DFT results

niobium sulfide (Nb7S8) in P3m1, (10-11) slab, 2 S termination above Nb; r²SCAN; electron work function: 3.79 eV